Simulation summary

Calculations on β-NaFeO2-type MgSiN₂ with r²SCAN yield a ν of the strongest IR band of 850 cm^-1, an IR intensity of the most intense mode of 568 km/mol, a sum of infrared (IR) band intensities of 4314 km/mol and a largest ω_LO among the polar modes of 1036 cm^-1.